Simulation summary

| compound | symmetry | theory | unscreened Drude plasma energy [eV] | lowest of the three principal unscreened plasma energies [eV] | solar absorptance of an opaque sample [%] | luminous transmittance of a 10 nm thick film [%] | absorptive part ε2 of the interband dielectric function averaged from 800 to 2500 nm |
|---|---|---|---|---|---|---|---|
| GaZr₂C | R3̄m | r2SCAN | 4.22 | 2.77 | 48 | 26 | 22 |